| Compound | Space group | Functional | Result |
|---|---|---|---|
| Ni2O4Rb | P21/m, #11 | DFT-r2SCAN | unit-cell volume 183.8 Å³; number of formula units Z 2; volume per atom 13.13 Å³ |
| AsBaLi2P | Fmm2, #42 | vdW-DF-cx | unit-cell volume (Z = 4) 420.5 Å³ |
| Ir2Si4Zr3 | C2/m, #12 | PET-OMat-S (machine-learned potential) | unit-cell volume 299.3 Å³; number of formula units Z 2; volume per atom 16.63 Å³ |
| Hf5ZrC4 | C2/m | DFT-r2SCAN | unit-cell volume (20 atoms) 300.2 Å³ |
| Ta5Tc3 | P4/mmm, #123 | DFT-r2SCAN | unit-cell volume 131.7 Å³; number of formula units Z 1 |
| tetrataenite (FeNi) | - | SevenNet-l3i5 (machine-learned potential) | unit-cell volume (Z = 1) 22.52 Å³ |
| ordered CdSe0.5Te0.5 | P3m1, #156 | r2SCAN+SOC | unit-cell volume (12 atoms) 383.6 Å³ |
| NaGdW2O8 | I-4 | DFT-r2SCAN | unit-cell volume 309.6 Å³; number of atoms in the cell 24; volume per atom 12.90 Å³ |
| CHf3N3Ti | P4/mmm, #123 | HISS | unit-cell volume 89.67 Å³; number of atoms in the cell 8 |
| HfN3Nb2 | Immm, #71 | DFT-PBE | unit-cell volume (Z = 2) 134.4 Å³ |
| monoclinic InSe | - | DFT (LDA) | unit-cell volume 199.6 Å³; number of atoms in the cell 8 |
| Y3Be2B4 | P-3m1 | r2SCAN+rVV10 | unit-cell volume 121.0 Å³; number of atoms in the cell 9; volume per atom 13.44 Å³ |
| Ag2GeHgS2Te2 | C2, #5 | DFT-PBEsol | unit-cell volume (16 atoms) 420.0 Å³ |
| In2Te5 | I4/m | DFT-PBEsol | unit-cell volume (14 atoms) 465.1 Å³ |
| AlAuI4 | I-4, #82 | N12 | unit-cell volume (Z = 2) 516.0 Å³ |
| GaB3PAs3 | Cm | DFT-PBEsol | unit-cell volume 239.8 Å³; number of atoms in the cell 16 |
| Zr2Zn2In | P4/mbm | DFT-r2SCAN | unit-cell volume (Z = 2) 189.7 Å³; volume per atom 18.97 Å³ |
| LaNiRhSn2 | P4/nmm | DFT-PBEsol | unit-cell volume 203.4 Å³; number of atoms in the cell 10; volume per atom 20.34 Å³ |
| Ag4PtSc5 | P4/mmm, #123 | PET-OMat-S (machine-learned potential) | unit-cell volume (10 atoms) 198.5 Å³; volume per atom 19.85 Å³ |
| NbO4Ti | I-4m2, #119 | MACE-MPA-0 (machine-learned potential) | unit-cell volume (12 atoms) 150.1 Å³ |
| Cu10AgAu | C2/m | DFT-PBEsol | unit-cell volume 294.9 Å³; number of formula units Z 2; volume per atom 12.29 Å³ |
| LaNi2O4 | I41/a, #88 | DFT-HSE06 | unit-cell volume 323.8 Å³; number of formula units Z 4 |
| PdPtSi2Zn | C2, #5 | PET-OMat-S (machine-learned potential) | unit-cell volume 163.6 Å³; number of formula units Z 2 |
| La2Ni2I | Cmcm | r2SCAN+rVV10 | unit-cell volume 516.4 Å³; number of atoms in the cell 20 |